Calculated properties

SevenNet-0 (machine-learned potential) predicts that orthorhombic Ir-Pd-Zn compound Ir2PdZn3 (space group Cmmm, #65) has a cell volume V (12 atoms) of 170.0 Å³.
r2SCAN meta-GGA predicts that monoclinic La-Ir-Ga compound La2Ir2Ga3 (space group C2/m, #12) has a cell volume V of 289.4 Å³, a number of formula units Z of 2 and a volume per atom of 20.67 Å³.
r2SCAN meta-GGA gives tetragonal magnesium nickel phosphide MgNiP (space group P4/nmm, #129) a cell volume V (Z = 2) of 83.88 Å³ and a volume per atom of 13.98 Å³.
r2SCAN+D4 gives trigonal magnesium mercury zinc sulfide MgHg2Zn3S6 (space group P3m1, #156) a cell volume V of 262.3 Å³ and a number of atoms in the cell of 12.
r2SCAN meta-GGA gives Mg4PdPt3 (space group R-3m) a cell volume V (hexagonal axes, 24 atoms) of 371.5 Å³.
optB88-vdW predicts that TaNb2HfN4 (space group Pmm2) has a cell volume V of 90.33 Å³, a number of atoms in the cell of 8 and a volume per atom of 11.29 Å³.
r2SCAN meta-GGA gives triclinic MgSiO3 (magnesium metasilicate) (space group P-1, #2) a cell volume V (20 atoms) of 188.8 Å³.
r2SCAN+SOC gives hexagonal Mo2CSi (space group P-6m2, #187) a cell volume V of 49.92 Å³ and a number of atoms in the cell of 4.